Simulation summary

| formula | functional | remark | ΔEf [eV per atom] |
|---|---|---|---|
| amorphous Ge31Ga12Se43.3Te13.7 | r2SCAN+D3 | a learned potential made the glass | -0.228 |